Computed values

ordered In0.25Al0.75Sb (P-43m, no. 215) was studied in r2SCAN, where its powder d_eff equals 77.2 pm/V, its largest nonlinear optical coefficient d with fundamental and second harmonic polarised in the same direction equals 105 pm/V, its n equals 3.316 and its Miller's delta equals 0.077 pm/V.
Within r2SCAN, BaSn3O4 (P-62c, no. 190) is found to have a ΔEf of -1.86 eV per atom.